Task: estimate the DFT-r2SCAN result for Sc$_{6}$Sn$_{2}$As (space group P-62m).
Answer: unscreened plasma frequency 2.16 eV, rms electron group velocity at E$_{F}$ 2.12 ×10⁵ m/s, ρ$_{0λ}$ product 25.1 ×10⁻¹⁶ Ω m², lowest plasma frequency ω$_{p}$ 1.70 eV, maximum plasma frequency 2.87 eV and resistivity–mean free path product along the best axis 15.2 ×10⁻¹⁶ Ω m²

Q: What does r²SCAN+U give for BiCrWO$_{6}$ (space group P4$_{2}$nm)?
A: The rms thermal displacement of O atoms parallel to c at 298 K is 0.080 Å and the rms vibrational amplitude of oxygen in a direction perpendicular to c at 298 K is 0.092 Å.

Q: What does DFT-r2SCAN give for LiEu(SO4)2 (space group P-4n2)?
A: The electron eff. mass (ab plane) is 7.1 m₀ and the electron effective mass along [001] is 11 m₀.

Q: What does the study of adsorption in HSE06+D4 (starting from r²SCAN's structures) give for the HfRhGa (11-21) surface (space group P-62m) (remark: on one of two sides that nearly tie)?
A: The E$_{ads}$(H) from HSE06+D4 is -0.83 eV.

Task: estimate the HSE06+SOC result for tantalum diantimonide (TaSb$_{2}$) (space group C2/m).
Answer: undoped Seebeck coefficient along the best-conducting direction at 300 K -13 μV/K, undoped Seebeck coefficient along the best-conducting direction at 600 K -31 μV/K, undoped Seebeck coefficient along the best-conducting direction at 900 K -45 μV/K, undoped Seebeck coefficient along the second-best conducting direction at 300 K -13 μV/K, undoped Seebeck coefficient along the second-best conducting direction at 600 K -24 μV/K and undoped Seebeck coefficient along the second-best conducting direction at 900 K -27 μV/K

Q: What does DFT-HSE06 give for C$_{12}$H$_{8}$Cl$_{2}$CuN$_{4}$ (space group P2$_{1}$/c)?
A: The theoretical VBM–CBM gap is 3.41 eV.

Task: estimate the DFT (LDA) result for AgNiIn$_{2}$ (space group P3m1) (remark: doubtful).
Answer: Fermi velocity averaged over the Fermi surface 5.608 10⁵ m/s

Task: estimate the DFT-r2SCAN result for YInWO$_{6}$ (space group P4$_{2}$nm).
Answer: valence-band hole effective mass within the ab plane 2.5 m₀ and c-axis hole effective mass 2.5 m₀

Q: What does DFT-r2SCAN give for MgPd$_{6}$Sn (space group P4/mmm)?
A: The Fermi-level density of states g(E$_{F}$) in the presence of SOC is 0.73 per eV per atom.

Task: estimate the DSH result for Zn$_{2}$ScAl$_{3}$O$_{8}$ (space group R-3m).
Answer: theoretical direct band gap 7.046 eV

Q: What does PET-OMat-S+D3(BJ) (machine-learned potential) give for BaMg$_{2}$Sb$_{2}$ (space group I4/mmm)?
A: The E$_{form}$ is -0.72 eV atom⁻¹.

Task: estimate the DFT-r2SCAN result for La$_{2}$CuAlS$_{5}$ (space group Cmc2$_{1}$).
Answer: unsigned quadrupole coupling constant (QCC) of Al 2.25 MHz and highest Al NQR frequency 0.608 MHz